crystal; symmetry; functional; result
AuCrTe₂; R3̄m, #166; DFT (r2SCAN); "unit cell volume (hexagonal axes) 340.9 Å³; number of atoms in the cell 12"
ordered HfVSi₀.₂₅Ge₀.₇₅; Amm2, #38; DFT (r2SCAN); cell volume (24 atoms) 390.1 Å³
MgHfN₂; I4₁/amd, #141; DFT (r2SCAN); "unit cell volume 178.4 Å³; number of atoms in the cell 16; volume per atom 11.15 Å³"
Li₅TeI₃; P3̄m1, #164; r²SCAN+rVV10; cell volume V (18 atoms) 517.0 Å³
Y₂Te₃ (yttrium(III) telluride); Cmcm, #63; DFT (r2SCAN); "volume of the unit cell 648.2 Å³; number of atoms in the cell 20"
ThCr2Si2-type LaCo₂Si₂; -; DFT-PBE; "unit cell volume 162.1 Å³; number of atoms in the cell 10"
SCl₄ (sulfur tetrachloride); P2/c, #13; r²SCAN+rVV10; "volume of the conventional unit cell (10 atoms) 252.6 Å³; volume per atom 25.26 Å³"
A15 niobium-tin; -; PBE+D3; "cell volume V 145.1 Å³; number of formula units Z 2"